Task: estimate the r²SCAN result for LaSc2NSe2 (P-3m1).
Answer: cell volume V 114.4 Å³ and number of atoms in the cell 6

Q: What does PET-OMAD-S (machine-learned potential) give for Pb3P2As4I4 (P3m1)?
A: The cell volume V (Z = 1) is 441.3 Å³ and the volume per atom is 33.95 Å³.